LiEuCo4P4 in P4/mmm; DFT-r2SCAN; abs(C$_Q$) for Eu: 87.4 MHz; highest Eu NQR frequency: 26.2 MHz; main component V$_{zz}$ of the EFG tensor at Co: 1.64 ×10²¹ V/m²; EFG asymmetry (Co): 0.95; abs(C$_Q$) for Co: 16.6 MHz; highest Co NQR frequency: 3.22 MHz
V2GaN in R3m; DFT-r2SCAN; formation enthalpy: -0.85 eV atom⁻¹
MgBeS$_2$ in I-42d; DFT-r2SCAN; shear modulus μ: 36.0 GPa; E-modulus: 93.2 GPa; Poisson's coefficient ν: 0.30; theoretical density: 2.23 g/cm³; bulk modulus of elasticity: 75.3 GPa; universal elastic anisotropy (A$_U$): 0.93
ScSbSe$_2$Te in Cm, 2D sheet, 1 layer thick; DFT (LDA) (remark: doubtful); surface ionization potential: 5.37 eV
D022 TaAl$_3$, interstitial Al (Al$_{i}$) diffusion, path: the easiest that leads in all three directions; r2SCAN on a learned potential's paths; E$_m$ (3D): 1.84 eV
Sr$_4$Hf$_3$SnO$_{12}$ in P-1, at a temperature of 600 K; DFT-r2SCAN; third-order force as a percentage of the second-order force for classical thermal displacements: 20; four-phonon share of heat-carrying phonon scattering in per cent: 16; percentage contribution of tunneling to thermal conductivity: 31
K$_2$Ni$_2$(SO$_4$)$_3$ in P2$_1$3; r2SCAN+U (remark: without LO-TO splitting); top zone-centre optical mode: 1240 cm⁻¹
TaNiRh2 in P4/mmm; DFT-r2SCAN; real part of the relative permittivity at 633 nm: 23; Im(ε) at 633 nm: 39
La$_7$Cu$_{16}$CoO$_{32}$ in P1; DFT-HSE06; theoretical density: 6.47 g/cm³; formation energy with respect to competing phases: 53 meV atom⁻¹
hexagonal CdSe(10-10)/SrMg$_2$Bi$_2$(0001) junction; r2SCAN+rVV10; work of separation (WoS): 0.678 J/m^2; shortest film–substrate distance: 2.56 Å; interface dipole Δ: 1.32 eV
Mg2PdO3 in Immm, +2.25% shear strain between [100] and [010]; DFT-PBEsol; calculated band gap: 0.00 eV
NaPuF4 in P4/mmm; DFT-r2SCAN; effective mass of electrons in the (001) plane: 9.8 m_0
Ca$_3$Zn$_4$Sn$_2$ in C2/m; DFT-r2SCAN; reflectivity (450 nm): 55 %; reflectivity (550 nm): 63 %; reflectivity (633 nm): 67 %; reflectivity (650 nm): 67 %
Tb3WO6(BO3) in P63; DFT-r2SCAN; average phonon frequency of the Tb atoms: 136 cm⁻¹; average phonon frequency of the W atoms: 203 cm⁻¹; average phonon frequency of the B atoms: 922 cm⁻¹; average phonon frequency of the O atoms: 468 cm⁻¹
Na$_2$UTeO$_7$ in Ama2; DFT-r2SCAN; largest linear electro-optic coefficient: 1.70 pm/V; maximum electro-optic figure of merit n³r: 12.3 pm/V; maximum n³r/ε with ε along the applied field: 1.02 pm/V
Ag$_{12}$Sb$_4$S$_{13}$ in I-43m; DFT-r2SCAN; E$_F$-referenced center of mass of the occupied S 3p partial DOS: -2.87 eV
LaScCu2O4 in P-3m1; SevenNet-l3i5+D3(BJ) (machine-learned potential); elastic tensor component C$_{44}$: 6.56 GPa; Poisson's ratio (Hill): 0.410; v$_L$ (polycrystal): 5.148 km s⁻¹; polycrystalline shear wave velocity: 2.013 km s⁻¹; θ$_D$ from the mean sound velocity: 272.9 K
CuFe$_3$(PO$_4$)$_4$ in Pm; r2SCAN+U; main component V$_{zz}$ of the EFG tensor at Cu: -18.7 ×10²¹ V/m²; EFG asymmetry (Cu): 0.51; abs(C$_Q$) for Cu: 99.7 MHz; highest Cu NQR frequency: 52.0 MHz
Y$_2$RhPd$_3$Ga$_4$ in P-4m2; DFT-r2SCAN; interband ε$_2$ at 3 eV: 6.3; interband ε$_2$ at 5 eV: 6.1
TiPo in P6$_3$/mmc; DFT-r2SCAN; C$_{11}$: 70.4 GPa; C$_{12}$: 27.3 GPa; C$_{13}$: 49.7 GPa; C$_{33}$: 91.0 GPa; C$_{44}$: 54.0 GPa
CrSi2-type WAl$_2$; WC; volume: 15.3 Å3/atom
C$_{19}$H$_{13}$BrO$_3$S in P-1; r2SCAN+rVV10; m* of holes at 6° from the a-axis: 8.0 m_0; hole effective mass at 9° from the b axis: 17 m_0
Ta$_4$OsSi$_3$ in I4/mcm; DFT-r2SCAN; calculated band gap: 0.00 eV
ScAl$_2$CON in P3m1; rev-vdW-DF2; formation enthalpy: -1.58 eV atom⁻¹